Formula, Space group, Theory, Remark, Result
Sr5Nb4O15, P-3c1, DFT-r2SCAN, -, unit cell volume (48 atoms) 639.4 Å³
NaBi3O8, C2/m, r2SCAN+rVV10, -, volume of the unit cell (Z = 4) 649.9 Å³
YSc3InN5, "Cm, #8", PET-OMat-S+D3(BJ) (machine-learned potential), -, conventional cell volume (20 atoms) 243.3 Å³
Sc6Tl2InS3, C2/m, MACE-MPA-0 (machine-learned potential), -, unit cell volume 509.3 Å³; number of formula units Z 2
VWNbRu, "F-43m, #216", DFT (LDA), -, cell volume V 231.4 Å³; number of formula units Z 4
Li7BaCa, "R-3m, #166", DFT-r2SCAN, -, "cell volume (hexagonal axes, Z = 6) 1575 Å³; volume per atom 29.17 Å³"
SrCaNi, Cmcm, BEEF-vdW, -, unit cell volume (Z = 4) 391.6 Å³
BaTiO3, Amm2, PET-OMat-S (machine-learned potential), -, volume of the conventional unit cell 135.9 Å³; number of formula units Z 2; volume per atom 13.59 Å³
AlB2-type zirconium diboride, "P6/mmm, #191", BLYP, -, cell volume V (3 atoms) 31.74 Å³
rubidium auride, "Pm-3m, #221", r2SCAN+rVV10, -, volume of the unit cell (Z = 1) 65.38 Å³; volume per atom 32.69 Å³
KMg2Cd2P3, "R-3m, #166", r2SCAN0, -, "unit cell volume (hexagonal axes, Z = 3) 567.5 Å³; volume per atom 23.64 Å³"
ZrTiN2, "P3m1, #156", DFT (LDA), -, volume of the unit cell 124.1 Å³; number of formula units Z 3
NaCl-type rubidium iodide, -, r2SCAN+D3, -, volume of the unit cell (8 atoms) 393.3 Å³
BaSrTiTe2Se2, P21, DFT-HSE06, -, unit cell volume (14 atoms) 484.6 Å³
Ru4GeSn3, "R3, #146", MACE-MPA-0 (machine-learned potential), -, unit cell volume (hexagonal axes) 400.8 Å³; number of formula units Z 3; volume per atom 16.70 Å³
V5NiPd4, "P4/mmm, #123", DFT-r2SCAN, -, cell volume 137.5 Å³; number of formula units Z 1
Cs2Rb2AuI3, "Cmmm, #65", DFT-PBEsol, -, conventional cell volume 799.3 Å³; number of atoms in the cell 16; volume per atom 49.96 Å³
face-centered cubic ruthenium metal, -, SCAN, -, cell volume V 53.77 Å³; number of atoms in the cell 4
oldhamite (calcium sulphide), -, DFT-PBEsol, -, conventional cell volume 179.6 Å³; number of atoms in the cell 8
TiWAl, "P-6m2, #187", rev-vdW-DF2, -, unit cell volume (3 atoms) 47.26 Å³; volume per atom 15.75 Å³
CaMgGe2, Cmcm, DFT-r2SCAN, -, unit cell volume (Z = 4) 360.3 Å³
NbMoTcS6, "P63/m, #176", r2SCAN+rVV10, -, cell volume V (18 atoms) 331.7 Å³
PdNiGe2, "P21/m, #11", DFT-PBE, -, volume of the unit cell (8 atoms) 121.6 Å³; volume per atom 15.20 Å³
Co3GeAl2, "P4/mmm, #123", HSE12, doubtful, cell volume V (Z = 1) 70.07 Å³